With hybrid DFT (HSE06), we obtain for a Te-site vacancy (V_Te) in ZnCdTe₂ (Cm) (Wyck. 2a, frac. coords. 0.31 0 0.32) (remark: further charges may be stable) a trap level Et − Ev (0/2+) of 0.92 eV and a trap depth Ec − Et (0/2+) of 0.92 eV.
With hybrid DFT (HSE06), we obtain for H at an interstitial site (Hᵢ) in Ca₅P₈ (C2/m) a trap level Et − Ev (1−/1+) of 1.48 eV and a trap depth Ec − Et (1−/1+) of 0.40 eV.
With r2SCAN+rVV10 with HSE06 band edges, we obtain for Zr on Y's site in LaYTe3 (Cmcm) a trap level Et − Ev (0/1+) of 0.55 eV and a trap depth Ec − Et (0/1+) of 0.02 eV.
With hybrid DFT (HSE06), we obtain for interstitial Al (Alᵢ) in Al₂GaAs₃ (Cc) (remark: further charges may be stable) a trap level Et − Ev (0/1+) of 2.04 eV and a trap depth Ec − Et (0/1+) of 0.04 eV.
Calculations on an In-site vacancy (V_In) in AlInAg₂Te₄ (I4̄) with hybrid DFT (HSE06) yield a trap level Et − Ev (3−/2−) of 1.00 eV and a trap depth Ec − Et (3−/2−) of 0.52 eV.
With r2SCAN with HSE06 band edges, we obtain for a substitutional F impurity at the O site (F_O) in MoPr₂B₂O₉ (P1̄) (lattice site 2i, frac. coords [0.36, 0.06, 0.38]) (remark: further charges may be stable; 4f levels left out) a trap level Et − Ev (0/1+) of 3.33 eV and a trap depth Ec − Et (0/1+) of 1.41 eV.
With r2SCAN with HSE06 band edges, we obtain for a Cd-site vacancy (V_Cd) in CdAg₂O₄ (I4₁/a) (remark: further charges may be stable) a trap level Et − Ev (0/2+) of 0.68 eV, a trap depth Ec − Et (0/2+) of 1.47 eV, a trap level Et − Ev (2−/0) of 1.03 eV and a trap depth Ec − Et (2−/0) of 1.12 eV.
Calculations on interstitial La (Laᵢ) in La₃Ba₄F₁₇ (P1) with hybrid DFT (HSE06) yield a trap level Et − Ev (2+/3+) of 6.18 eV and a trap depth Ec − Et (2+/3+) of 2.09 eV.
Calculations on a Be-on-Si antisite (Be_Si) in BeCu₂SiTe₄ (I4̄2m) with r2SCAN+rVV10 with HSE06 band edges (remark: further charges may be stable) yield a trap level Et − Ev (2−/1−) of 0.14 eV and a trap depth Ec − Et (2−/1−) of 0.67 eV.
Calculations on a substitutional Mg impurity at the La site (Mg_La) in amorphous LaO (atomic ratio La:O = 40:60) (⟨…⟩ over sites) with DFT (r2SCAN) (remark: the same calculation in HSE06 failed its lab check; a learned potential made the glass) yield a trap level Et − Ev (1−/0) of 0.21 eV.
Calculations on Li on Ca's site in Ca5MgTe6 (C2/m) (site 2a at 0 0 0) with r2SCAN+rVV10 with HSE06 band edges (remark: further charges may be stable) yield a trap level Et − Ev (1−/0) of 0.16 eV and a trap depth Ec − Et (1−/0) of 2.22 eV.
Calculations on interstitial O (Oᵢ) in disilicon dinitride oxide (Cmc2₁) with hybrid DFT (HSE06) yield a trap level Et − Ev (2−/0) of 2.98 eV and a trap depth Ec − Et (2−/0) of 3.61 eV.
With hybrid DFT (HSE06), we obtain for a substitutional Y impurity at the Hf site (Y_Hf) in amorphous HfO (atomic ratio Hf:O = 33.3:66.7) (⟨…⟩ over sites) (remark: this method failed its lab check; a learned potential made the glass) a trap level Et − Ev (1−/0) of 0.92 eV and a trap depth Ec − Et (1−/0) of 4.70 eV.
Calculations on Mg on Na's site in Na14Cd2O9 (P-3) (site 6g at 0.04 0.36 0.09) with hybrid DFT (HSE06) yield a trap level Et − Ev (0/1+) of 2.79 eV and a trap depth Ec − Et (0/1+) of 0.09 eV.
Calculations on interstitial H in skutterudite CoAs3 (Im-3) with r2SCAN with HSE06 band edges yield a trap level Et − Ev (1−/0) of 0.60 eV and a trap depth Ec − Et (1−/0) of 0.01 eV.
With DFT (r2SCAN), we obtain for a pair made of a substitutional Cu impurity at the Ga site and a substitutional Si impurity at the Ga site (Cu_Ga–Si_Ga) in ZB gallium(III) arsenide a trap level Et − Ev (1−/0) of 0.22 eV.
Calculations on H at an interstitial site (Hᵢ) in La₄Si₂O₇Se₃ (I4₁/amd) with r2SCAN with HSE06 band edges yield a trap level Et − Ev (1−/1+) of 1.96 eV and a trap depth Ec − Et (1−/1+) of 1.37 eV.
Calculations on an I-site vacancy (V_I) in rhombohedral bismuth iodide (R3̄) with DD-RSH-CAM (remark: further charges may be stable) yield a trap level Et − Ev (1−/1+) of 2.01 eV and a trap depth Ec − Et (1−/1+) of 1.50 eV.
With hybrid DFT (HSE06), we obtain for a substitutional Zr impurity at the La site (Zr_La) in H-type lanthanum disilicate (P1̄) (lattice site 2i, frac. coords [0.24, 0.72, 0.35]) a trap level Et − Ev (0/1+) of 4.90 eV, a trap depth Ec − Et (0/1+) of 1.98 eV, a trap level Et − Ev (2−/0) of 5.90 eV, a trap depth Ec − Et (2−/0) of 0.98 eV, a trap level Et − Ev (3−/2−) of 6.44 eV and a trap depth Ec − Et (3−/2−) of 0.44 eV.
With r2SCAN with HSE06 band edges, we obtain for a substitutional Ga impurity at the Ge site (Ga_Ge) in Al₃Sr₃Ge₂SbO₁₄ (P321) (remark: further charges may be stable) a trap level Et − Ev (0/1+) of 0.47 eV, a trap depth Ec − Et (0/1+) of 4.99 eV, a trap level Et − Ev (1−/0) of 1.32 eV and a trap depth Ec − Et (1−/0) of 4.15 eV.
With hybrid DFT (HSE06), we obtain for a substitutional Mn impurity at the Sr site (Mn_Sr) in Sr₃P₆O₆N₈ (P3̄) (Wyckoff position 2d (1/3, 2/3, 0.12)) a trap level Et − Ev (2−/0) of 4.61 eV, a trap depth Ec − Et (2−/0) of 1.40 eV, a trap level Et − Ev (3−/2−) of 5.66 eV and a trap depth Ec − Et (3−/2−) of 0.35 eV.
Calculations on H at an interstitial site (Hᵢ) in Cu₃La₃Sb₄ (I4̄3d) with r2SCAN with HSE06 band edges yield a trap level Et − Ev (0/1+) of 0.53 eV and a trap depth Ec − Et (0/1+) of 0.01 eV.
Calculations on a substitutional Si impurity at the vanadium site (Si_V) in monoclinic lanthanum vanadate with hybrid DFT (HSE06) (remark: further charges may be stable) yield a trap level Et − Ev (1−/0) of 1.02 eV and a trap depth Ec − Et (1−/0) of 4.13 eV.
Calculations on interstitial Cd (Cdᵢ) in cubic cadmium selenide (F4̄3m) with hybrid DFT (HSE06) (remark: further charges may be stable) yield a trap level Et − Ev (1+/2+) of 1.46 eV, a trap depth Ec − Et (1+/2+) of 0.06 eV, a trap level Et − Ev (0/1+) of 1.51 eV and a trap depth Ec − Et (0/1+) of 0.01 eV.